DFT results

We ran SevenNet-l3i5 (machine-learned potential) on FeCoNi3 intermetallic in R3m, rhombohedral and found that its unit cell volume (hexagonal axes, Z = 3) is 163.7 Å³.

We ran PBE on Fe3Al intermetallic in Pm-3n, cubic and found that its volume of the unit cell is 96.88 Å³, its number of atoms in the cell is 8 and its volume per atom is 12.11 Å³.

When Nb4GaTe8 in F-43m is calculated with MACE-MPA-0 (machine-learned potential), the unit cell volume (Z = 4) is 1439 Å³.

We ran r2SCAN on CsCuNpSe2S in Cmcm, orthorhombic and found that its unit cell volume (Z = 4) is 678.2 Å³.

When Ta6CN2 in P-31m is calculated with MS-PBEl, the cell volume is 120.5 Å³ and the number of atoms in the cell is 9.

When Fe4SiCl12F4 in F-43m, cubic is calculated with r2SCAN+U+rVV10, the cell volume V is 1966 Å³ and the number of formula units Z is 4.

When La2SnN2S2 in P-6m2, hexagonal is calculated with r2SCAN, the unit cell volume is 143.7 Å³ and the number of formula units Z is 1.

When NbOF3 in I-4, tetragonal is calculated with r2SCAN+rVV10, the conventional cell volume (Z = 8) is 536.0 Å³.

We ran LDA on K2PtCl6-type K2TiCl6 and found that its conventional cell volume is 829.7 Å³ and its number of atoms in the cell is 36.

We ran WC on Hf2Zr2CN3 in P-3m1 and found that its unit cell volume (8 atoms) is 95.58 Å³.

We ran r2SCAN on cubic GaP and found that its unit cell volume (Z = 4) is 164.5 Å³.

When Hf4Zr6Co9AuSn2Bi8 in P-4, tetragonal is calculated with r2SCAN, the unit cell volume (Z = 1) is 595.8 Å³.

When V8CrMo3 intermetallic in C2/m, monoclinic is calculated with MACE-MPA-0 (machine-learned potential), the unit cell volume is 334.6 Å³ and the number of formula units Z is 2.

When Fr5CuO2Te in P4/mmm is calculated with r2SCAN+D3(BJ)-ATM, the volume of the unit cell (Z = 1) is 356.1 Å³.

When AgInGeTe4 in I-4, tetragonal is calculated with r2SCAN, the volume of the unit cell (Z = 2) is 484.5 Å³.

When RbClF2 in R-3m, rhombohedral is calculated with PBEsol, the unit-cell volume (hexagonal axes, Z = 3) is 227.5 Å³.

When Ga2Al2Sn intermetallic in P4/mbm, tetragonal is calculated with r2SCAN, the cell volume V is 190.9 Å³ and the number of atoms in the cell is 10.

When the silver zinc gallium telluride AgZnGaTe3 in P-4, tetragonal is calculated with r2SCAN+rVV10, the volume of the unit cell (24 atoms) is 706.6 Å³.

When Sr32Mg15SiP32 in Cm, monoclinic is calculated with LAK, the cell volume V (160 atoms) is 4357 Å³ and the volume per atom is 27.23 Å³.

We ran PBEsol on MgGeTe3 in Pm, monoclinic and found that its unit cell volume (20 atoms) is 576.3 Å³ and its volume per atom is 28.82 Å³.

We ran r2SCAN on ThSc2 in R-3m and found that its volume of the conventional unit cell (hexagonal axes, Z = 3) is 243.8 Å³.

When the ruthenium iridium oxide RuIrO3 in P-1, triclinic is calculated with r2SCAN, the volume of the unit cell is 657.6 Å³, the number of atoms in the cell is 60 and the volume per atom is 10.96 Å³.

We ran PET-OMAD-S+D3(BJ) (machine-learned potential) on monoclinic InSe and found that its unit cell volume (8 atoms) is 190.2 Å³ and its volume per atom is 23.78 Å³.

We ran MACE-MPA-0 (machine-learned potential) on the iron silicide Fe5Si in P2/m, monoclinic and found that its unit cell volume (Z = 1) is 68.72 Å³.